First-principles data

Task: estimate the M08-HX result for Al₂Be₂Si₂P₅N (P1, #1) (-3.6% uniaxial strain along [100]).
Answer: calculated smallest direct gap 3.932 eV

Task: estimate the HSE06+D3(BJ) result for C₃H₆NSb (C2/c, #15).
Answer: calculated smallest direct gap 4.495 eV

Q: What does HSE06 hybrid DFT give for ordered GaAs₀.₄Sb₀.₆ (I4̄m2, #119)?
A: The calculated smallest direct gap is 0.753 eV.

Q: What does PBE0+SOC give for ordered Cd₀.₆Zn₀.₄S₀.₈Se₀.₂ (R3m, #160) (-1.5% uniaxial strain along [11-20])?
A: The calculated smallest direct gap is 2.232 eV, the energy relative to the unstrained cell is 1.042 meV/atom and the uniaxial stress, positive in tension is -0.936 GPa.

Q: What does evGW0@r2SCAN give for CdPbSe₂ (P3m1, #156)?
A: The calculated smallest direct gap is 1.904 eV.

Q: What does r2SCAN meta-GGA give for ordered Mg₀.₅Zn₀.₅Co₂S₄ (F4̄3m, #216)?
A: The calculated smallest direct gap is 1.236 eV.

Task: estimate the HSE06+D3 result for Pt₂ZrSe₅Te (Cm, #8).
Answer: calculated smallest direct gap 1.105 eV

Q: What does HSE06 hybrid DFT give for Mg₂GeO₄ (Imma, #74) (+1% uniaxial strain along [001])?
A: The calculated smallest direct gap is 4.956 eV, the energy relative to the unstrained cell is 0.580 meV/atom and the uniaxial stress, positive in tension is 1.810 GPa.
As measured, Mg2GeO4 (spinel, Fd-3m) has an optical gap of 5.1 eV (film, spectroscopic ellipsometry).

Q: What does HSE06 hybrid DFT give for GaPt₂Zr₂Sb (I4̄2d, #122)?
A: The calculated smallest direct gap is 1.406 eV.

Q: What does MN15 give for AlBN₂ (Cm, #8)?
A: The calculated smallest direct gap is 6.400 eV.

Task: estimate the MN12-SX result for Y₄ScN₅ (I4/m, #87).
Answer: calculated smallest direct gap 1.823 eV

Task: estimate the HSE06 hybrid DFT result for ScGaO₃ (R3c, #161).
Answer: calculated smallest direct gap 5.766 eV

Q: What does r2SCAN meta-GGA give for K3VO4 (I-42m) (-1% biaxial strain in the (001) plane)?
A: The calculated smallest direct gap is 4.238 eV.

Q: What does GW (G0W0 from HSE06) give for Cu₂Mg₂Ca₃P₄ (P3̄m1, #164)?
A: The calculated smallest direct gap is 2.155 eV and the median energy of the optical transitions is 4.688 eV.

Task: estimate the GW (G0W0 from r2SCAN) result for ScYO3 (R-3) (on the lattice of ScInO3).
Answer: calculated smallest direct gap 6.760 eV

Q: What does HSE06 hybrid DFT give for GaAl₂YN₄ (Pm, #6)?
A: The calculated smallest direct gap is 3.915 eV.